Computed values

With r²SCAN, we obtain for the CrGe(110) surface (P2₁3) (top layer Ge, then CrGe) a shift of the outer Ge atoms toward the vacuum, relative to the slab midplane of 0.09 angstrom.

Calculations on holes in ZnBe₃O₄ (I4̄2m) with r2SCAN + spin-orbit coupling yield a highest power factor normalised by the relaxation time at 300 K of 23 ×10¹⁰ W/(m K² s), a highest power factor normalised by the relaxation time at 600 K of 57 ×10¹⁰ W/(m K² s) and a highest power factor normalised by the relaxation time at 900 K of 72 ×10¹⁰ W/(m K² s).

Calculations on Cu₁₁O₃ (Cmme) with r²SCAN yield a net spin moment of 0.00 μ_B/atom.

With r²SCAN, we obtain for ordered Cs₀.₅Na₀.₅RuO₄ (C2/m) an avg. spin mag. moment per Ru (own + induced) of 1 Bohr magnetons.

Calculations on CaIr6Ge3Si (P-6m2) with r²SCAN yield a worst-axis resistivity scaling figure of merit ρ_0 × λ of 22.3 ×10⁻¹⁶ Ω m².

Calculations on C₁₀H₂₀Cl₂CuN₄O₁₀ (P1̄) with HSE yield a theoretical bandgap of 3.68 eV.

With r2SCAN+rVV10, we obtain for a cubic YPd₃(111)/fcc Au(111) stack a work per unit area to separate the interface into two free surfaces of 3.10 J m-2, a shortest interatomic distance across the interface of 2.84 angstrom and a Φ(YPd₃) − Φ(Au) of -1.01 eV.

With r2SCAN shifted to the HSE06 gap + spin-orbit coupling, we obtain for Pb₂Bi₂S₅ (P3̄m1) a theoretical optical absorption onset relative to E_g of 0.07 eV, an energy at which direct absorption first reaches 10 per micrometre of 1.42 eV, an absorption coefficient at 589 nm from direct transitions of 26 per μm and an ideal solar cell efficiency η (thickness L = 0.5 μm, direct absorption) of 22.4 %.

Calculations on VCoGa5 (P4/mmm) with r²SCAN yield a maximum spin moment within an atomic sphere of 1.85 Bohr magnetons.

Calculations on Pᵢ in CuPt-ordered GaAs₀.₅P₀.₅ (R3m) (at the chemical potential limit most favorable to the defect) with r2SCAN with HSE06 band edges yield a formation energy with the Fermi level at midgap of 3.70 eV.

With r²SCAN, we obtain for the (110) surface of SrMo2O7 (C2/c) a surface energy σ of 0.15 J m-2.

With r²SCAN, we obtain for V₆RhGe (Pm3̄) a Re ε_r at 633 nm wavelength of -11 and an absorptive part ε_2 of the complex permittivity for 633 nm light of 35.